We ran r2SCAN with HSE06 band edges on N replacing O in monoclinic Bi<sub>2</sub>Si<sub>2</sub>O<sub>7</sub> (space group C2/m, monoclinic) (Wyckoff position 8j (0.25, 0.15, 0.25), chemical potential limit giving the lowest defect formation energy) (remark: further charges may be stable) and found that its E<sub>f</sub>(q = 0, E<sub>F</sub> = E<sub>VBM</sub>) is 3.07 eV and its E<sub>f</sub>(q = -1, E<sub>F</sub> = E<sub>VBM</sub>) is 4.06 eV.
When C on O's site in beta-B2O3 (space group Cmc21) (site 8b at 0.21 0.13 0.35, in the growth that favours it most) is calculated with r2SCAN with HSE06 band edges (remark: further charges may be stable), the E<sub>f</sub>(q = 0, E<sub>F</sub> = E<sub>VBM</sub>) is 3.56 eV, the E<sub>f</sub>(q = -1, E<sub>F</sub> = E<sub>VBM</sub>) is 7.20 eV and the E<sub>f</sub>(q = -2, E<sub>F</sub> = E<sub>VBM</sub>) is 13.99 eV.
When a vacant Ti site in monoclinic ordered Zr<sub>0.5</sub>Ti<sub>0.5</sub>O<sub>2</sub> (space group P2/c, monoclinic) (defect formation energy minimized over growth conditions) is calculated with r2SCAN with HSE06 band edges, the E<sub>f</sub>(q = -3, E<sub>F</sub> = E<sub>VBM</sub>) is 12.27 eV and the E<sub>f</sub>(q = -4, E<sub>F</sub> = E<sub>VBM</sub>) is 14.06 eV.
We ran r2SCAN with HSE06 band edges on Al replacing Be in tetragonal ordered BeTe<sub>0.75</sub>Se<sub>0.25</sub> (space group P-4m2, tetragonal) (Wyckoff site 2g, x = 0, y = 0.5, z = 0.61, growth conditions minimizing the defect's E<sub>form</sub>) (remark: further charges may be stable) and found that its E<sub>f</sub>(q = +1, E<sub>F</sub> = E<sub>VBM</sub>) is -0.77 eV and its E<sub>f</sub>(q = -1, E<sub>F</sub> = E<sub>VBM</sub>) is 4.12 eV.